Calculated properties

- CrCl₃·6H₂O [No. 15]: r2SCAN+U+rVV10 electric field gradient V_zz at Cr 0.69 ×10²¹ V/m², quadrupole asymmetry parameter for chromium 0.96, abs(C_Q) for Cr 2.50 MHz, highest nuclear quadrupole resonance frequency of chromium 1.43 MHz
- TlCu2S2 [I4/mmm]: r²SCAN electric field gradient V_zz at S -3.12 ×10²¹ V/m², quadrupole asymmetry parameter for sulfur 0.00, abs(C_Q) for S 5.23 MHz, highest nuclear quadrupole resonance frequency of sulfur 2.62 MHz
- AgSrP [No. 194]: r²SCAN electric field gradient V_zz at Sr -0.62 ×10²¹ V/m², quadrupole asymmetry parameter for strontium 0.00, abs(C_Q) for Sr 4.61 MHz, highest nuclear quadrupole resonance frequency of strontium 0.768 MHz, electric field gradient V_zz at Ag 22.5 ×10²¹ V/m², quadrupole asymmetry parameter for silver 0.00
- K3Na3SnI8 [R-3m]: r2SCAN+rVV10 electric field gradient V_zz at K -0.63 ×10²¹ V/m², quadrupole asymmetry parameter for potassium 0.17, abs(C_Q) for K 0.921 MHz, highest nuclear quadrupole resonance frequency of potassium 0.463 MHz, electric field gradient V_zz at Na 0.068 ×10²¹ V/m², quadrupole asymmetry parameter for sodium 0.04
- InMn₂Ag₂S₆ [No. 12]: r²SCAN electric field gradient V_zz at Ag -0.87 ×10²¹ V/m², quadrupole asymmetry parameter for silver 0.87, electric field gradient V_zz at Mn -0.34 ×10²¹ V/m², quadrupole asymmetry parameter for manganese 0.76, abs(C_Q) for Mn 2.71 MHz, highest nuclear quadrupole resonance frequency of manganese 0.746 MHz
- C₁₅H₁₆INORu [No. 2]: r2SCAN+rVV10 electric field gradient V_zz at I 53.9 ×10²¹ V/m², quadrupole asymmetry parameter for iodine 0.03, abs(C_Q) for I 897 MHz, highest nuclear quadrupole resonance frequency of iodine 269 MHz
- MnAu2Zn8 [Immm]: r²SCAN electric field gradient V_zz at Mn -2.28 ×10²¹ V/m², quadrupole asymmetry parameter for manganese 0.98, abs(C_Q) for Mn 18.2 MHz, highest nuclear quadrupole resonance frequency of manganese 4.82 MHz
- PbCoSe₂O₈ [No. 12]: r2SCAN+U electric field gradient V_zz at Pb -18.3 ×10²¹ V/m², quadrupole asymmetry parameter for lead 0.04, electric field gradient V_zz at Co -8.43 ×10²¹ V/m², quadrupole asymmetry parameter for cobalt 0.76, abs(C_Q) for Co 85.6 MHz, highest nuclear quadrupole resonance frequency of cobalt 17.2 MHz
- Pu₆P₅Cl [No. 12]: r²SCAN electric field gradient V_zz at Cl 0.21 ×10²¹ V/m², quadrupole asymmetry parameter for chlorine 0.83, abs(C_Q) for Cl 0.409 MHz, highest nuclear quadrupole resonance frequency of chlorine 0.227 MHz
- ScAgBaSe₃ [No. 11]: r2SCAN+rVV10 electric field gradient V_zz at Sc -1.46 ×10²¹ V/m², quadrupole asymmetry parameter for scandium 0.77, abs(C_Q) for Sc 7.79 MHz, highest nuclear quadrupole resonance frequency of scandium 1.56 MHz
- Bi2Se2IBr [P3m1]: r2SCAN+rVV10 electric field gradient V_zz at I 18.7 ×10²¹ V/m², quadrupole asymmetry parameter for iodine 0.00, abs(C_Q) for I 311 MHz, highest nuclear quadrupole resonance frequency of iodine 93.4 MHz, electric field gradient V_zz at Br 5.78 ×10²¹ V/m², quadrupole asymmetry parameter for bromine 0.00
- L10 ZnPt: r²SCAN electric field gradient V_zz at Zn 0.88 ×10²¹ V/m², quadrupole asymmetry parameter for zinc 0.00, abs(C_Q) for Zn 2.59 MHz, highest nuclear quadrupole resonance frequency of zinc 0.778 MHz
- Bi₂Pb₅Po₂S₆ [No. 164]: r2SCAN+rVV10 electric field gradient V_zz at Bi 0.86 ×10²¹ V/m², quadrupole asymmetry parameter for bismuth 0.00, abs(C_Q) for Bi 8.80 MHz, highest nuclear quadrupole resonance frequency of bismuth 1.47 MHz, electric field gradient V_zz at Po 15.4 ×10²¹ V/m², quadrupole asymmetry parameter for polonium 0.00
- YbLiP₄O₁₂ [No. 15]: r²SCAN electric field gradient V_zz at Li -0.179 ×10²¹ V/m², quadrupole asymmetry parameter for lithium 0.33, abs(C_Q) for Li 0.173 MHz, highest nuclear quadrupole resonance frequency of lithium 0.088 MHz
- RuCd₂F₈ [No. 12]: r²SCAN electric field gradient V_zz at Cd 5.06 ×10²¹ V/m², quadrupole asymmetry parameter for cadmium 0.86, electric field gradient V_zz at Ru 24.1 ×10²¹ V/m², quadrupole asymmetry parameter for ruthenium 0.31, abs(C_Q) for Ru 268 MHz, highest nuclear quadrupole resonance frequency of ruthenium 78.8 MHz
- RuYLiH₆ [No. 216]: r²SCAN electric field gradient V_zz at Li 0.00 ×10²¹ V/m², electric field gradient V_zz at Y 0.00 ×10²¹ V/m², electric field gradient V_zz at Ru 0.00 ×10²¹ V/m², electric field gradient V_zz at H 0.89 ×10²¹ V/m², quadrupole asymmetry parameter for hydrogen 0.44, abs(C_Q) for H 0.062 MHz
- InZn₂Rh₄Zr [No. 123]: r²SCAN electric field gradient V_zz at In 0.39 ×10²¹ V/m², quadrupole asymmetry parameter for indium 0.00, abs(C_Q) for In 7.26 MHz, highest nuclear quadrupole resonance frequency of indium 1.21 MHz
- MnMoV₂B₄ [No. 25]: r²SCAN electric field gradient V_zz at Mo 2.37 ×10²¹ V/m², quadrupole asymmetry parameter for molybdenum 0.33, abs(C_Q) for Mo 1.26 MHz, highest nuclear quadrupole resonance frequency of molybdenum 0.370 MHz, electric field gradient V_zz at Mn -2.43 ×10²¹ V/m², quadrupole asymmetry parameter for manganese 0.66
- AcZnTaO5 [C2/c]: r²SCAN electric field gradient V_zz at Ta 11.2 ×10²¹ V/m², quadrupole asymmetry parameter for tantalum 0.22, abs(C_Q) for Ta 861 MHz, highest nuclear quadrupole resonance frequency of tantalum 183 MHz
- Rh₉Mo₂V [No. 123]: r²SCAN electric field gradient V_zz at V -0.41 ×10²¹ V/m², quadrupole asymmetry parameter for vanadium 0.00, abs(C_Q) for V 0.511 MHz, highest nuclear quadrupole resonance frequency of vanadium 0.110 MHz, electric field gradient V_zz at Mo 0.32 ×10²¹ V/m², quadrupole asymmetry parameter for molybdenum 0.00
- Rh₄MgLa₂P₃ [No. 115]: r²SCAN electric field gradient V_zz at La 5.80 ×10²¹ V/m², quadrupole asymmetry parameter for lanthanum 0.26, abs(C_Q) for La 28.9 MHz, highest nuclear quadrupole resonance frequency of lanthanum 6.15 MHz, electric field gradient V_zz at Mg -0.14 ×10²¹ V/m², quadrupole asymmetry parameter for magnesium 0.00
- InCo₂Dy [No. 51]: r²SCAN electric field gradient V_zz at In 4.92 ×10²¹ V/m², quadrupole asymmetry parameter for indium 0.21, abs(C_Q) for In 91.9 MHz, highest nuclear quadrupole resonance frequency of indium 15.3 MHz
- Rh₂Li₂GeO₆ [No. 12]: r²SCAN electric field gradient V_zz at Ge -6.73 ×10²¹ V/m², quadrupole asymmetry parameter for germanium 0.87, abs(C_Q) for Ge 31.9 MHz, highest nuclear quadrupole resonance frequency of germanium 4.98 MHz
- Sn₄PdCo [No. 123]: r²SCAN electric field gradient V_zz at Co -0.65 ×10²¹ V/m², quadrupole asymmetry parameter for cobalt 0.00, abs(C_Q) for Co 6.63 MHz, highest nuclear quadrupole resonance frequency of cobalt 1.42 MHz, electric field gradient V_zz at Sn -6.24 ×10²¹ V/m², quadrupole asymmetry parameter for tin 0.96